Calculated properties

HgCu₂SiS₂Se₂ in Fmm2 by PBEsol => volume of the unit cell (Z = 4) 653.9 Å³, volume per atom 20.43 Å³
Sm2Mn3Si6 in Amm2 by PBE => volume of the unit cell (Z = 4) 765.2 Å³, volume per atom 17.39 Å³
Ga₂Ge₂Te₇ in C2/m by PBEsol => volume of the unit cell 794.8 Å³, number of atoms in the cell 22
titanium hafnium chromium nitride (Ti₃Hf₂CrN₆) in P6̄ by MACE-MPA-0 (machine-learned potential) => volume of the unit cell 133.4 Å³, number of formula units Z 1, volume per atom 11.12 Å³
sodium calcium iron fluoride (NaCaFeF₆) in P3̄1c by r²SCAN+U => volume of the unit cell (Z = 2) 244.1 Å³
manganese sulfide (MnS) in P6₃/mmc by MACE-MPA-0 (machine-learned potential) => volume of the unit cell 67.76 Å³, number of formula units Z 2
Er5Co6In11 in Cmmm by PBE => volume of the unit cell 903.3 Å³, number of atoms in the cell 44
WTe2 in P-6m2 by vdW-DF-cx => volume of the unit cell (12 atoms) 308.4 Å³
La-Sc-Au compound LaScAu in P4/nmm by r²SCAN+rVV10 => volume of the unit cell 156.8 Å³, number of formula units Z 2, volume per atom 26.13 Å³
gamma-Nb₅Si₃ by r²SCAN => volume of the unit cell 259.7 Å³, number of atoms in the cell 16, volume per atom 16.23 Å³
magnesium cadmium sulfide (MgCdS₂) in Pna2₁ by r²SCAN+rVV10 => volume of the unit cell 379.5 Å³, number of formula units Z 4
Ni-Pt-Au compound NiPt₂Au₉ in C2/m by PBEsol => volume of the unit cell 387.5 Å³, number of formula units Z 2